Calculated properties

- PdTe$_2$ [No. 205]: DFT (PBEsol) volume of the unit cell (Z = 4) 283.9 Å³
- B2AsSb [R3m]: PET-OMAD-S (machine-learned potential) volume of the unit cell (hexagonal axes) 376.8 Å³, number of formula units Z 6
- MgInAsSe [R3m]: SevenNet-0 (machine-learned potential) volume of the unit cell (hexagonal axes, 12 atoms) 341.4 Å³
- TaNbSbO7F [Amm2]: DFT-LDA volume of the unit cell 261.8 Å³, number of atoms in the cell 22
- Cu2VBr5 [Cm]: r2SCAN meta-GGA volume of the unit cell (16 atoms) 403.4 Å³
- RbPO$_3$ [No. 36]: DFT (PBE) volume of the unit cell (20 atoms) 376.0 Å³
- (NF3)(BrF5) [Cm]: r²SCAN+D4 volume of the unit cell (20 atoms) 287.4 Å³
- spinel CdYb$_2$S$_4$: r²SCAN+D3 volume of the unit cell (Z = 8) 1354 Å³
- CoSn-type PbRh: PET-OMATPES (a learned potential that was trained on r²SCAN), at its own relaxed structure and not DFT's volume of the unit cell (Z = 3) 126.1 Å³, volume per atom 21.02 Å³
- 3R-ZrCl$_2$ [No. 160]: HSE06 hybrid DFT volume of the unit cell (hexagonal axes, 9 atoms) 221.8 Å³
- In$_2$Sc$_3$YN$_6$ [No. 10]: r²SCAN+SOC volume of the unit cell 148.2 Å³, number of atoms in the cell 12
- Mg$_4$Sb$_2$S [No. 139]: DFT (PBEsol) volume of the unit cell 330.5 Å³, number of atoms in the cell 14
- rhombohedral graphite (C): r²SCAN+rVV10 volume of the unit cell (hexagonal axes) 52.00 Å³, number of atoms in the cell 6
- FeLaCN [No. 129]: r2SCAN meta-GGA volume of the unit cell 97.43 Å³, number of atoms in the cell 8
- C5H8S2 [P21/c]: r²SCAN+D4 volume of the unit cell (60 atoms) 589.8 Å³
- Sc$_3$BSn [No. 221]: DFT (PBE) volume of the unit cell 101.0 Å³, number of atoms in the cell 5